We ran r2SCAN + spin-orbit coupling on barium aluminate [No. 62] and found that its SOC-induced valence-band spin splitting is 0.00 meV, its spin-splitting parameter α of the valence band is 0.00 eV Å, its conduction-band spin splitting Δc is 0.00 meV and its CB spin-splitting coefficient α is 0.00 eV Å.

We ran hybrid DFT (HSE06) on TlSe-type InGaSe2 (+3.6% biaxial strain parallel to (001)) and found that its computed minimum vertical band gap is 0.532 eV, its strain energy Es is 10.59 meV/atom and its mean biaxial stress (tension positive) is 1.672 GPa.

We ran DFT (r2SCAN) on ScMgAgIn [No. 216] and found that its average Sc Bader charge is 1.44 e, its average Mg Bader charge is 1.54 e, its average Ag Bader charge is -1.42 e and its average In Bader charge is -1.56 e.

We ran HSEsol on A15 Mo3Ir (pressure: 5 GPa) and found that its V/N is 15 Å³/atom.

When BaIn2As2 [No. 10] is calculated with r2SCAN + spin-orbit coupling (remark: The undoped crystal's own electrons and holes change the coefficient by 10 μV/K or more up to 10¹⁸ per cm³ at 600 K and up to 10¹⁹ at 900 K, and the second set's often at heavier doping and lower temperature too. Those values hang on the gap, and on giving electrons and holes the same relaxation time. r2SCAN usually makes a gap too narrow. HSE06 gives these bands a gap of 0.67 eV), the 300 K intrinsic carrier concentration is 2.3e+14 per cm³, the 600 K intrinsic carrier concentration is 9.3e+16 per cm³ and the 900 K intrinsic carrier concentration is 1e+18 per cm³.

We ran DFT (r2SCAN) on CuInTiS3 [No. 63] and found that its In quadrupolar coupling magnitude is 47.1 MHz, its highest-frequency In NQR line is 7.85 MHz, its titanium electric field gradient (Vzz) is 2.17 ×10²¹ V/m², its quadrupole asymmetry parameter for titanium is 0.71, its Ti quadrupolar coupling magnitude is 13.0 MHz and its highest-frequency Ti NQR line is 2.63 MHz.

When LaRh3B [Pm-3m] is calculated with WC, the density of states N(E) averaged over approximately EF ± 0.2 eV is 0.730 states/eV per atom.

We ran DFT (r2SCAN) on HfMoCo5ZnGa2 [No. 12] and found that its computed E_gap is 0.0 eV.

When iridium [No. 12] is calculated with a learned potential, on slabs that it relaxed and DFT didn't, the average surface energy of the equilibrium crystal shape from slabs relaxed with a machine-learned potential rather than DFT is 2.32 J/m^2, the area fraction of the dominant facet family in the Wulff shape (MLIP-relaxed slabs, no DFT relaxation) is 25 %, the Wulff shape flatness (MLIP-relaxed slabs, no DFT relaxation) is 1.5, the equilibrium crystal shape (ECS) elongation from MLFF-relaxed slabs without DFT relaxation is 1.06 and the Wulff shape sphericity (MLIP-relaxed slabs, no DFT relaxation) is 0.91.

When the BaSrCaH4Cl2 (107) surface [No. 129] is calculated with DFT (r2SCAN), the γ_surf is 0.5 J/m^2.

We ran DFT (r2SCAN) on antiperovskite Fe3SnN [No. 221] and found that its bulk modulus B0 is 144 GPa.

When Mo3Po2S4 [No. 63] is calculated with HSE06+D3, the net spin moment is 0.0 Bohr magnetons per atom.

We ran hybrid DFT (HSE06) on a substitutional Fe impurity (Al or In site) at the In0.5Al0.5As/InP(001) interface (areal density 1.43 × 10¹⁴ cm⁻²) and found that its energy at the In site in bulk InP relative to the main interface site is 0.03 eV, its E(In site, InP atomic layer 3) − E(main interface site) is 0.00 eV, its energy with respect to the main interfacial site when replacing indium in the first atomic layer of InP is 0.03 eV and its energy at the Al site in bulk In0.5Al0.5As relative to the main interface site is 0.11 eV.

We ran DFT (PBEsol) on Zr4In2AlGa [No. 65] (-1% biaxial strain parallel to (001)) and found that its strain energy Es is 2.737 meV/atom and its mean biaxial stress (tension positive) is -2.083 GPa.

When ZrMo2B4 [Immm] is calculated with DFT (r2SCAN), the reflectivity at 450 nm is 50 %, the reflectivity at 550 nm is 55 %, the reflectivity at 633 nm is 61 % and the reflectivity at 650 nm is 60 %.

When RhPt4 [R-3m] is calculated with DFT (r2SCAN), the Rh 4d projected DOS at the Fermi level (states/eV per Rh atom) is 1.38 and the Pt 5d projected DOS at the Fermi level (states/eV per Pt atom) is 1.16.